DFT-r2SCAN gives zirconium vanadium carbide (ZrVC<sub>2</sub>) in R-3m a superconducting gap variation across the Fermi surface (r2SCAN, SOC-corrected where applicable) of 56 %, a clean-limit London penetration depth (r2SCAN, with any spin-orbit correction) of 59 nm, a ξ<sub>clean</sub> (r²SCAN, incl. spin-orbit coupling correction, if any) of 26 nm, a λ × mean-squared phonon energy from r2SCAN (SOC correction included, if any) of 1184 meV² and an electron-phonon-coupling-weighted log-average phonon energy of 23.3 meV.